## MoBO3 (R-3c), temperature: 300
Boltzmann equation in r²SCAN+U results
remark: without scattering by spins
mean lattice thermal conductivity in r2SCAN+U at 300 K: 37.6 W/(m K)
lattice thermal conductivity in its worst direction at 300 K by the Boltzmann equation in r2SCAN+U: 34.41 W/(m K)
ratio of the best direction's lattice thermal conductivity to the worst's at 300 K by the Boltzmann equation in r2SCAN+U: 1.14